* kyanite (Al$_2$SiO$_5$): DFT-r2SCAN net magnetization 0.00 μB per atom
* P-6m2 InSe(0001) on P4/nmm BaHI(001): r2SCAN+rVV10 with HSE06 band edges valence band offset E$_v$(InSe) − E$_v$(BaHI) 0.61 eV, conduction band offset E$_c$(InSe) − E$_c$(BaHI) -1.78 eV
* BaMg2Si2O7 in C2/c, +3% biaxial strain in the (001) plane: r2SCAN+SOC calculated minimum direct band gap 5.256 eV
* Sr4CoO6 in R-3c: r2SCAN+U and HSE06 static k value 15.5